{"compound": "Si3Ta2V3", "space_group": "I4cm, No. 108", "method": "DFT-r2SCAN", "cell volume [Å³]": 451.5, "number of formula units Z": 4}